DFT results

According to Boltzmann equation in the hybrid HSE06, HfSnO4 (space group Cmmm) (temperature: 300) has a HSE06-BTE ⟨κl⟩ at 300 K of 33.70 W/m·K, a lowest principal lattice thermal conductivity (LTC) at 300 K from an HSE06 phonon BTE calculation of 25.38 W/m·K, a κL,max/κL,min at 300 K (HSE06, BTE) of 1.88, a mode-averaged relative phonon linewidth ⟨Γ/ω⟩ (HSE06 + BTE, 300 K) of 1.02 % and a coherence fraction κC/κL at 300 K (HSE06, BTE) of 1.04 %.